First-principles data

YZrRh2 in P4/mmm by DFT (r2SCAN) => absorption cross section per particle volume (C_abs/V) for a small sphere immersed in water, 400 to 700 nm 17 μm²/μm³, absorption cross section per particle volume (C_abs/V) for a small sphere immersed in water, 700 to 1350 nm 7.1 μm²/μm³
tetragonal Sc-V-Mn compound ScV4Mn5 in P4/mmm by DFT (r2SCAN) => absorption cross section per particle volume (C_abs/V) for a small sphere immersed in water, 400 to 700 nm 12 μm²/μm³, absorption cross section per particle volume (C_abs/V) for a small sphere immersed in water, 700 to 1350 nm 6.5 μm²/μm³
tetragonal magnesium silicide Mg2Si in P4/nmm by DFT (r2SCAN) => absorption cross section per particle volume (C_abs/V) for a small sphere immersed in water, 400 to 700 nm 6.9 μm²/μm³, absorption cross section per particle volume (C_abs/V) for a small sphere immersed in water, 700 to 1350 nm 3.3 μm²/μm³
tetragonal Sr-Pd-Au-Al compound SrPdAuAl2 in P4/nmm by DFT (r2SCAN) => absorption cross section per particle volume (C_abs/V) for a small sphere immersed in water, 400 to 700 nm 30 μm²/μm³, absorption cross section per particle volume (C_abs/V) for a small sphere immersed in water, 700 to 1350 nm 3.5 μm²/μm³
hexagonal scandium palladium arsenide ScPdAs in P-62m by DFT (r2SCAN) => absorption cross section per particle volume (C_abs/V) for a small sphere immersed in water, 400 to 700 nm 13 μm²/μm³, absorption cross section per particle volume (C_abs/V) for a small sphere immersed in water, 700 to 1350 nm 3.7 μm²/μm³
Y4TeS2 in R-3m by r2SCAN+rVV10 => absorption cross section per particle volume (C_abs/V) for a small sphere immersed in water, 400 to 700 nm 27 μm²/μm³, absorption cross section per particle volume (C_abs/V) for a small sphere immersed in water, 700 to 1350 nm 7.9 μm²/μm³
trigonal zirconium manganese antimonide ZrMnSb2 in P-3m1 by DFT (r2SCAN) => absorption cross section per particle volume (C_abs/V) for a small sphere immersed in water, 400 to 700 nm 15 μm²/μm³, absorption cross section per particle volume (C_abs/V) for a small sphere immersed in water, 700 to 1350 nm 6.8 μm²/μm³
cubic copper platinum selenide CuPt2Se4 in Fd-3m by DFT (r2SCAN) => absorption cross section per particle volume (C_abs/V) for a small sphere immersed in water, 400 to 700 nm 16 μm²/μm³, absorption cross section per particle volume (C_abs/V) for a small sphere immersed in water, 700 to 1350 nm 6.4 μm²/μm³
tetragonal Ir-Ga-Al compound Ir3Ga2Al in P4/mmm by DFT (r2SCAN) => absorption cross section per particle volume (C_abs/V) for a small sphere immersed in water, 400 to 700 nm 14 μm²/μm³, absorption cross section per particle volume (C_abs/V) for a small sphere immersed in water, 700 to 1350 nm 6.1 μm²/μm³
monoclinic Rh-Zn-Ga compound RhZnGa in C2/m by DFT (r2SCAN) => absorption cross section per particle volume (C_abs/V) for a small sphere immersed in water, 400 to 700 nm 17 μm²/μm³, absorption cross section per particle volume (C_abs/V) for a small sphere immersed in water, 700 to 1350 nm 6.2 μm²/μm³
orthorhombic La-Pd-Ga compound LaPd2Ga in Pnma by DFT (r2SCAN) => absorption cross section per particle volume (C_abs/V) for a small sphere immersed in water, 400 to 700 nm 17 μm²/μm³, absorption cross section per particle volume (C_abs/V) for a small sphere immersed in water, 700 to 1350 nm 5.5 μm²/μm³
La2PtSi in Amm2 by DFT (r2SCAN) => absorption cross section per particle volume (C_abs/V) for a small sphere immersed in water, 400 to 700 nm 19 μm²/μm³, absorption cross section per particle volume (C_abs/V) for a small sphere immersed in water, 700 to 1350 nm 5.2 μm²/μm³
tetragonal lanthanum scandium rhodium germanide La2ScRh3Ge4 in P-4m2 by DFT (r2SCAN) => absorption cross section per particle volume (C_abs/V) for a small sphere immersed in water, 400 to 700 nm 20 μm²/μm³, absorption cross section per particle volume (C_abs/V) for a small sphere immersed in water, 700 to 1350 nm 6.8 μm²/μm³
La3Mg3Al8 in Immm by DFT (r2SCAN) => absorption cross section per particle volume (C_abs/V) for a small sphere immersed in water, 400 to 700 nm 12 μm²/μm³, absorption cross section per particle volume (C_abs/V) for a small sphere immersed in water, 700 to 1350 nm 4.1 μm²/μm³
BaSrMg2Bi4 in I4mm by r2SCAN+rVV10 => absorption cross section per particle volume (C_abs/V) for a small sphere immersed in water, 400 to 700 nm 8.3 μm²/μm³, absorption cross section per particle volume (C_abs/V) for a small sphere immersed in water, 700 to 1350 nm 14 μm²/μm³
monoclinic yttrium copper sulfide Y2CuS4 in P21/m by DFT (r2SCAN) => absorption cross section per particle volume (C_abs/V) for a small sphere immersed in water, 400 to 700 nm 8.7 μm²/μm³, absorption cross section per particle volume (C_abs/V) for a small sphere immersed in water, 700 to 1350 nm 8.4 μm²/μm³